- Ba2RhPt3In4 (P-4m2, tetragonal): r²SCAN N_5d(EF) of Ba in states/(eV·Ba atom) 0.47, N_4d(EF) of Rh in states/(eV·Rh atom) 0.64, N_5d(EF) of Pt in states/(eV·Pt atom) 0.27, N_5s(EF) of In in states/(eV·In atom) 0.085, N_5p(EF) of In in states/(eV·In atom) 0.52
- Ni5Ge2 (Cccm, orthorhombic): r²SCAN N_3d(EF) of Ni in states/(eV·Ni atom) 0.72, N_4s(EF) of Ge in states/(eV·Ge atom) 0.060, N_4p(EF) of Ge in states/(eV·Ge atom) 0.28
- ScMg3Ag2 (Pmc21, orthorhombic): r²SCAN N_3d(EF) of Sc in states/(eV·Sc atom) 1.45, N_4d(EF) of Ag in states/(eV·Ag atom) 0.037
- Sr2MgRh3Zn4 (P-4m2): r²SCAN N_4d(EF) of Sr in states/(eV·Sr atom) 0.41, N_4d(EF) of Rh in states/(eV·Rh atom) 0.45, N_3d(EF) of Zn in states/(eV·Zn atom) 0.011
- Nb2Rh3Pt (Cmmm, orthorhombic): r²SCAN N_4d(EF) of Nb in states/(eV·Nb atom) 1.15, N_4d(EF) of Rh in states/(eV·Rh atom) 0.55, N_5d(EF) of Pt in states/(eV·Pt atom) 0.28
- Rh2ZnAl8 (C2/m, monoclinic): r²SCAN N_4d(EF) of Rh in states/(eV·Rh atom) 0.17, N_3d(EF) of Zn in states/(eV·Zn atom) 0.012, N_3p(EF) of Al in states/(eV·Al atom) 0.17
- CaRhPdIn (F-43m, cubic): r²SCAN N_3d(EF) of Ca in states/(eV·Ca atom) 0.22, N_4d(EF) of Rh in states/(eV·Rh atom) 0.67, N_4d(EF) of Pd in states/(eV·Pd atom) 0.33, N_5s(EF) of In in states/(eV·In atom) 0.044, N_5p(EF) of In in states/(eV·In atom) 0.59
- ScNbMo4 (F-43m, cubic): r²SCAN N_3d(EF) of Sc in states/(eV·Sc atom) 0.27, N_4d(EF) of Nb in states/(eV·Nb atom) 0.47, N_4d(EF) of Mo in states/(eV·Mo atom) 0.40